CeBiOS2 in #129 by r²SCAN+rVV10 => E_exfol 40.4 meV/Å², exfoliation energy 64 meV per atom, monolayer density of states at the Fermi level 0.63 per eV per atom, work function of the layer 3.40 eV, net magnetic moment of the monolayer 0.85 μB per formula unit
LiAu2Br5 in #1 by r²SCAN+rVV10 => E_exfol 13.6 meV/Å², exfoliation energy 75 meV per atom, vacuum level shift ΔE_vac across the layer 0.15 eV
C14H11O4Rb in C2/c by r²SCAN+rVV10 => E_exfol 12.5 meV/Å², exfoliation energy 9 meV per atom, monolayer ionization potential 5.52 eV, electron affinity of the monolayer 1.74 eV
SrCaN in #11 by r²SCAN+rVV10 => E_exfol 65.9 meV/Å², exfoliation energy 260 meV per atom, exfoliation energy from a more stable stacking 66.8 meV/Å², monolayer density of states at the Fermi level 0.42 per eV per atom, work function of the layer 3.60 eV
Ba8Rh3S in #166 by r²SCAN+rVV10 => E_exfol 33.4 meV/Å², exfoliation energy 196 meV per atom, exfoliation energy from a more stable stacking 33.8 meV/Å², monolayer density of states at the Fermi level 1.04 per eV per atom, work function of the layer 2.43 eV
Y8C3S in #166 by r²SCAN+rVV10 => E_exfol 121.7 meV/Å², exfoliation energy 475 meV per atom, exfoliation energy from a more stable stacking 121.9 meV/Å², monolayer density of states at the Fermi level 0.63 per eV per atom, work function of the layer 3.90 eV
PuSBr in Pmmn by r²SCAN+rVV10 => E_exfol 14.6 meV/Å², exfoliation energy 57 meV per atom, monolayer ionization potential 5.65 eV, electron affinity of the monolayer 4.90 eV
C5H9LiO2 in P21/c by r²SCAN+rVV10 => E_exfol 9.9 meV/Å², exfoliation energy 6 meV per atom, monolayer ionization potential 6.38 eV, electron affinity of the monolayer 0.66 eV, monolayer thickness t (top to bottom atomic plane) 13.45 Å
InSeBr in C2/m by r²SCAN+rVV10 => E_exfol 12.6 meV/Å², exfoliation energy 63 meV per atom, monolayer ionization potential 6.82 eV, electron affinity of the monolayer 4.17 eV
C5H4N2O4Zn in P21/c by r²SCAN+rVV10 => E_exfol 45.9 meV/Å², exfoliation energy 54 meV per atom, rigid-layer exfoliation energy 62.6 meV/Å², monolayer ionization potential 5.45 eV, electron affinity of the monolayer 1.92 eV
AuGeTe in Pbcn by r²SCAN+D4 => E_exfol 22.0 meV/Å², exfoliation energy without dispersion correction 8.41 meV/Å²
RhOF in #59 by r²SCAN+rVV10 => E_exfol 30.7 meV/Å², exfoliation energy 63 meV per atom, monolayer ionization potential 7.13 eV, electron affinity of the monolayer 6.41 eV, monolayer thickness t (top to bottom atomic plane) 4.34 Å
Sb2TeSe2 in #166, orbitals: Sb Se Te by r²SCAN+D4 => E_exfol 16.8 meV/Å², monolayer VBM Sb(s) fraction 17 %, relative Sb-p weight at the valence band edge of the isolated layer 1 %, monolayer VBM Se(s) fraction 0.00 %, relative Se-p weight at the valence band edge of the isolated layer 56 %, monolayer VBM Te(s) fraction 0.00 %
BiAsSe3 in #160 by r²SCAN+rVV10 => E_exfol 19.9 meV/Å², exfoliation energy 54 meV per atom, vacuum level shift ΔE_vac across the layer 0.05 eV
InIrF6 in #12 by r²SCAN+rVV10 => E_exfol 21.5 meV/Å², exfoliation energy 70 meV per atom, monolayer ionization potential 6.72 eV
BaPdAl in #129 by r²SCAN+rVV10 => E_exfol 32.2 meV/Å², exfoliation energy 98 meV per atom, monolayer density of states at the Fermi level 0.71 per eV per atom, work function of the layer 2.12 eV, monolayer thickness t (top to bottom atomic plane) 5.81 Å
hafnium(I) chloride in #166 by r²SCAN+D4 => E_exfol 11.6 meV/Å²
MnMoTeO6 in P21212 by r²SCAN+U+rVV10 => E_exfol 33.9 meV/Å², exfoliation energy without dispersion correction 15.29 meV/Å²
CrSb2F12 in P-1 by r²SCAN+U+rVV10 => E_exfol 17.8 meV/Å², exfoliation energy 29 meV per atom, monolayer ionization potential 7.06 eV
Ac2MgN2I2 in #139 by r²SCAN+rVV10 => E_exfol 17.0 meV/Å², exfoliation energy 44 meV per atom, monolayer ionization potential 4.19 eV
FeVSe2 in P-4m2 by r²SCAN+rVV10 => E_exfol 20.6 meV/Å², exfoliation energy 72 meV per atom, monolayer density of states at the Fermi level 0.40 per eV per atom, work function of the layer 4.98 eV
NiCoMnS3 in #11 by r²SCAN+rVV10 => E_exfol 22.4 meV/Å², exfoliation energy 66 meV per atom, monolayer density of states at the Fermi level 0.24 per eV per atom, single-layer band overlap 0.66 eV, work function of the layer 5.47 eV
Mn3IrTe8 in #166 by r²SCAN+rVV10 => E_exfol 23.2 meV/Å², exfoliation energy 99 meV per atom, exfoliation energy from a more stable stacking 24.9 meV/Å², monolayer density of states at the Fermi level 0.35 per eV per atom, work function of the layer 4.97 eV
GaS2 in #2 by r²SCAN+rVV10 => E_exfol 16.3 meV/Å², exfoliation energy 74 meV per atom, monolayer ionization potential 5.33 eV, electron affinity of the monolayer 3.64 eV, monolayer thickness t (top to bottom atomic plane) 2.78 Å
BaSrCuGa in #160 by r²SCAN+rVV10 => E_exfol 32.5 meV/Å², exfoliation energy 136 meV per atom, monolayer density of states at the Fermi level 0.27 per eV per atom, single-layer band overlap 0.20 eV, vacuum level shift ΔE_vac across the layer 0.03 eV
C12H10Cl2CsN2O4 in #2 by r²SCAN+rVV10 => E_exfol 14.1 meV/Å², exfoliation energy 14 meV per atom, monolayer ionization potential 4.68 eV, electron affinity of the monolayer 4.16 eV
Sr4InN in #63 by r²SCAN+rVV10 => E_exfol 45.4 meV/Å², exfoliation energy 151 meV per atom, exfoliation energy from a more stable stacking 48.7 meV/Å², monolayer density of states at the Fermi level 0.59 per eV per atom, work function of the layer 2.58 eV
HfVSe4 in #10 by r²SCAN+rVV10 => E_exfol 18.8 meV/Å², exfoliation energy 70 meV per atom, exfoliation energy from a more stable stacking 21.5 meV/Å², monolayer density of states at the Fermi level 0.22 per eV per atom, work function of the layer 5.78 eV
RhBi2 in #2 by r²SCAN+D4 => E_exfol 32.0 meV/Å², exfoliation energy without dispersion correction 14.9 meV/Å²
AuBS2 in #15 by r²SCAN+rVV10 => E_exfol 15.6 meV/Å², exfoliation energy 66 meV per atom, monolayer ionization potential 5.69 eV